| crystal | space group | theory | remark | result |
|---|---|---|---|---|
| Sc3InN4 (scandium indium nitride) | Pm-3m, No. 221 | PET-OMat-S (machine-learned potential) | - | unit cell volume 95.52 Å³; number of formula units Z 1 |
| TlRuCrO6 (thallium ruthenium chromium oxide) | P-31m, No. 162 | GGA-PBEsol | doubtful | unit cell volume 210.5 Å³; number of formula units Z 2 |
| TeAsCl | P3m1, No. 156 | HSE06+D3 | - | cell volume V 80.37 Å³; number of formula units Z 1; volume per atom 26.79 Å³ |
| YNi4Ge (yttrium nickel germanide) | Cmmm, No. 65 | DFT-LDA | - | unit cell volume 156.6 Å³; number of formula units Z 2 |
| RbIn2SbO6 | R-3, No. 148 | r²SCAN | - | unit cell volume (hexagonal axes, 30 atoms) 540.3 Å³; volume per atom 18.01 Å³ |
| AuSO4 (gold(II) sulfate) | I-4, No. 82 | MACE-MPA-0 (machine-learned potential) | - | cell volume V (Z = 2) 177.4 Å³ |
| MoSSe | P-6m2 | DFT-LDA | - | cell volume V 108.5 Å³; number of formula units Z 2 |
| SrLi2AlSe4 (strontium lithium aluminum selenide) | I222, No. 23 | SevenNet-0 (machine-learned potential) | doubtful: it relaxed to a cell whose proportions differ from the given one's by over 8% | volume of the unit cell 398.3 Å³; number of atoms in the cell 16 |
| ordered Cd0.5Zn0.5Te | P-4m2, No. 115 | GGA-PBEsol | - | unit cell volume 124.1 Å³; number of atoms in the cell 4; volume per atom 31.02 Å³ |
| Ga3PBi2 | Imm2, No. 44 | GGA-PBE | - | conventional cell volume (Z = 2) 344.4 Å³ |
| HfZrAs4 (hafnium zirconium arsenide) | Pmn21, No. 31 | PET-OMat-S (machine-learned potential) | - | conventional cell volume 230.1 Å³; number of formula units Z 2 |
| V12Ga3Si (vanadium gallium silicide) | Pmmm, No. 47 | r²SCAN | - | unit cell volume 215.0 Å³; number of atoms in the cell 16 |